Within DFT-HSE06, AlCrP [I4mm, no. 107] is found to have a calculated energy band gap of 0.59 eV. Within DFT-HSE06, HfLi3CuZn [R3m] (remark: without LO-TO splitting) is found to have a highest phonon wavenumber at q = 0 (without LO–TO splitting) of 622 cm-1. Within DFT-r2SCAN, Cu2MgNi [P4/mmm, no. 123] is found to have a perceptual lightness L* of 83, an a* of -3, a b* of 1 and a C*ab of 3. Within DFT-r2SCAN, Co3Zr5 [P63/mcm, no. 193] is found to have a Zr 4d partial density of states at the Fermi level per eV per Zr atom of 0.78 and a Co 3d partial density of states at the Fermi level per eV per Co atom of 0.43.